Calculated properties

When Co2CrAl (Fm-3m) is calculated with r2SCAN+DMFT at 600 K with a fixed double counting, the proportion of states on the magnetic ions at the poorer edge of the DMFT band gap, defined as 0 if the gap is absent or set by a broad band is 0.00 % and the electronic heat capacity coefficient by DMFT is 87.6 mJ/(mol K²). When Nb$_{10}$V$_{14}$GaSn$_{7}$H$_{2}$ (#65) (double counting: fixed, bands: pbesol, kelvin: 600) is calculated with PBEsol+DMFT at 600 K with a fixed double counting, the proportion of states on the magnetic ions at the poorer edge of the DMFT band gap, defined as 0 if the gap is absent or set by a broad band is 0.00 % and the electronic heat capacity coefficient by DMFT is 180 mJ/(mol K²). We ran r2SCAN+DMFT at 600 K with a fixed double counting on Co4GaGe3 (R3) and found that its proportion of states on the magnetic ions at the poorer edge of the DMFT band gap, defined as 0 if the gap is absent or set by a broad band is 0.00 % and its electronic heat capacity coefficient by DMFT is 28.0 mJ/(mol K²). When La$_{12}$Co$_{6}$Pb (#204) is calculated with r2SCAN+DMFT at 600 K with a fixed double counting, the proportion of states on the magnetic ions at the poorer edge of the DMFT band gap, defined as 0 if the gap is absent or set by a broad band is 0.00 % and the electronic heat capacity coefficient by DMFT is 19.6 mJ/(mol K²). We ran PBEsol+DMFT at 600 K with a fixed double counting on BaFeNiP$_{2}$ (#119) (double counting: fixed, bands: pbesol, kelvin: 600) and found that its proportion of states on the magnetic ions at the poorer edge of the DMFT band gap, defined as 0 if the gap is absent or set by a broad band is 0.00 % and its electronic heat capacity coefficient by DMFT is 22.5 mJ/(mol K²). When Ti$_{3}$Se (#63) is calculated with PBEsol+DMFT at 600 K with a fixed double counting, the proportion of states on the magnetic ions at the poorer edge of the DMFT band gap, defined as 0 if the gap is absent or set by a broad band is 0.00 % and the electronic heat capacity coefficient by DMFT is 8.8 mJ/(mol K²). We ran PBEsol+DMFT at 600 K with a fixed double counting on Nb$_{4}$CrSi$_{3}$ (#140) and found that its proportion of states on the magnetic ions at the poorer edge of the DMFT band gap, defined as 0 if the gap is absent or set by a broad band is 0.00 % and its electronic heat capacity coefficient by DMFT is 17.36 mJ/(mol K²). We ran PBEsol+DMFT at 600 K with a fixed double counting on VCoRuSi (#129) (double counting: fixed, bands: pbesol, kelvin: 600) and found that its proportion of states on the magnetic ions at the poorer edge of the DMFT band gap, defined as 0 if the gap is absent or set by a broad band is 0.00 % and its electronic heat capacity coefficient by DMFT is 24 mJ/(mol K²).